Computed values

| Formula | Symmetry | System | experiment | Theory | Remark | Formation energy [eV/atom] |
|---|---|---|---|---|---|---|
| SnGa3HgTa14C10 | P3m1 | - | - | DFT (r2SCAN) | - | -0.59 |
| CaO2 | I4/mmm | - | formation enthalpy -652.7 kJ/mol, or -2.255 eV/atom (C11, 298.15 K) | r2SCANh | - | -2.07 |
| Al3Co2Ni | P4/mmm | - | - | MS2 | doubtful: it includes the strain energy of another functional's geometry | -0.64 |
| Ta5W5Mo2 | P4/mmm | - | - | DFT (r2SCAN) | - | -0.15 |
| PuNpKCl6 | P-31c | - | - | r2SCAN+rVV10 | - | -2.35 |
| rock-salt SrO | - | - | formation enthalpy -141.1 kcal/mol (298 K) | DFT (PBEsol) | - | -2.83 |
| RbPuTiBr6 | C2/c | - | - | r2SCAN+U | - | -1.82 |
| Au6ThRb2 | P1 | NSP calculation | - | r2SCAN+rVV10 | - | -0.31 |
| Ru6Li2NaO12 | P-6 | - | - | DFT (r2SCAN) | - | -1.30 |
| Li2NaSeCl | I4mm | - | - | LAK | - | -1.57 |
| Zn2Ga5Al2 | Ima2 | - | - | DFT (r2SCAN) | - | 0.10 |
| ZnIrVMg | F-43m | - | - | DFT (LDA) | - | -0.24 |